DFT results

With DFT-HSE06, we obtain for Ni₄SiGe (Pmn2₁, orthorhombic) a formation energy of -0.45 eV/atom.